DFT results

[DFT-r2SCAN] BaZn2Ga6 [P4/mmm]: dNN(Zn–Zn) = 2.49 angstrom, shortest Zn–Ga bond length = 2.67 angstrom, dNN(Ga–Ga) = 2.78 angstrom, shortest Ba–Ga bond length = 3.48 angstrom